AgMg<sub>4</sub>Sr [Pmma] / r²SCAN / reflectance (450 nm): 76 % / reflectance (550 nm): 77 % / reflectance (633 nm): 73 % / reflectance (650 nm): 72 %
RhCoHfMg [F-43m] / r²SCAN / reflectance (450 nm): 42 % / reflectance (550 nm): 52 % / reflectance (633 nm): 53 % / reflectance (650 nm): 53 %
Au4GaGe [P4/mmm] / r²SCAN / reflectance (450 nm): 55 % / reflectance (550 nm): 74 % / reflectance (633 nm): 85 % / reflectance (650 nm): 85 %
ZnNiCaBa [R3m] / r²SCAN+rVV10 / reflectance (450 nm): 50 % / reflectance (550 nm): 61 % / reflectance (633 nm): 61 % / reflectance (650 nm): 62 %
GaNiCoMg [F-43m] / r²SCAN / reflectance (450 nm): 45 % / reflectance (550 nm): 53 % / reflectance (633 nm): 61 % / reflectance (650 nm): 62 %
RhNbTa<sub>2</sub> [P4/mmm] / r²SCAN / reflectance (450 nm): 56 % / reflectance (550 nm): 63 % / reflectance (633 nm): 65 % / reflectance (650 nm): 66 %
Ba<sub>4</sub>AsI<sub>2</sub>Cl [P2/m] / r²SCAN+rVV10 / reflectance (450 nm): 14 % / reflectance (550 nm): 12 % / reflectance (633 nm): 4 % / reflectance (650 nm): 3 %
Co [P6/mmm] / r²SCAN / reflectance (450 nm): 65 % / reflectance (550 nm): 68 % / reflectance (633 nm): 71 % / reflectance (650 nm): 72 %
Mo<sub>3</sub>RbS<sub>3</sub> [P6<sub>3</sub>/m] / r²SCAN / reflectance (450 nm): 43 % / reflectance (550 nm): 35 % / reflectance (633 nm): 33 % / reflectance (650 nm): 33 %
Sn<sub>2</sub>Ag<sub>8</sub>Mg [Immm] / r²SCAN / reflectance (450 nm): 65 % / reflectance (550 nm): 78 % / reflectance (633 nm): 82 % / reflectance (650 nm): 82 %
Zr5Al2Te2 [Cmce] / r²SCAN / reflectance (450 nm): 42 % / reflectance (550 nm): 46 % / reflectance (633 nm): 49 % / reflectance (650 nm): 49 %
GaIn<sub>3</sub>Pd<sub>4</sub>Sr<sub>2</sub> [P-4m2] / r²SCAN / reflectance (450 nm): 51 % / reflectance (550 nm): 70 % / reflectance (633 nm): 74 % / reflectance (650 nm): 75 %